First-principles data

Ba2ScPaO6 [I4/m] was studied in r2SCAN, where its D_calc equals 6.88 g cm⁻³, its signed distance to the hull of all other phases (positive above) equals -63 meV/atom and its cohesive energy (E_coh) equals 6.80 eV atom⁻¹. Within r2SCAN, Au₂K₄O [I4/mmm, no. 139] is found to have a D_calc of 4.21 g cm⁻³ and a cohesive energy (E_coh) of 2.53 eV atom⁻¹. Ti5(CN2)HeN5 [P4/mmm] (no spin) was studied in r2SCAN, where its D_calc equals 4.37 g cm⁻³, its cohesive energy (E_coh) equals 5.89 eV atom⁻¹ and its density of states at the Fermi level equals 0.208 per eV per atom. Within r²SCAN+D4, HgBr₂ [Cmc2₁, no. 36] is found to have a D_calc of 6.08 g cm⁻³ and a signed distance to the hull of all other phases (positive above) of -135 meV/atom. When it is measured, the density is 6.109 g/cm³ (rhombic, 298 K). LuNi4Cd [F-43m] was studied in r²SCAN+rVV10, where its D_calc equals 10.69 g cm⁻³, its signed distance to the hull of all other phases (positive above) equals -62 meV/atom, its cohesive energy (E_coh) equals 4.61 eV atom⁻¹ and its density of states at the Fermi level equals 0.66 per eV per atom. Within r²SCAN+rVV10, CsSbO₂ [C2/c, no. 15] is found to have a D_calc of 5.16 g cm⁻³ and a cohesive energy (E_coh) of 4.00 eV atom⁻¹. Within r2SCAN, LaAu2 [I4/mmm] is found to have a D_calc of 12.31 g cm⁻³, a signed distance to the hull of all other phases (positive above) of 48 meV/atom, a cohesive energy (E_coh) of 4.43 eV atom⁻¹ and a density of states at the Fermi level of 0.50 per eV per atom. SnZr₂Sc [P4/mmm, no. 123] was studied in PBE, where its D_calc equals 6.43 g cm⁻³, its signed distance to the hull of all other phases (positive above) equals 48 meV/atom, its cohesive energy (E_coh) equals 5.30 eV atom⁻¹ and its density of states at the Fermi level equals 1.38 per eV per atom. Within r2SCAN, Pb2OF2 [P42/nmc] is found to have a D_calc of 8.08 g cm⁻³, a signed distance to the hull of all other phases (positive above) of -12 meV/atom and a cohesive energy (E_coh) of 4.09 eV atom⁻¹. Measurements on it find a density of 8.16 g/cm³ (single crystal, measured density). AlCuB₄ [P6/mmm, no. 191] was studied in r2SCAN, where its D_calc equals 4.40 g cm⁻³, its signed distance to the hull of all other phases (positive above) equals 175 meV/atom, its cohesive energy (E_coh) equals 5.29 eV atom⁻¹ and its density of states at the Fermi level equals 0.14 per eV per atom. K₂MoO₆C [C2, no. 5] was studied in PBEsol, where its D_calc equals 2.52 g cm⁻³. Within r2SCAN, TiNaON [Pmmn, no. 59] is found to have a D_calc of 3.26 g cm⁻³ and a cohesive energy (E_coh) of 5.42 eV atom⁻¹.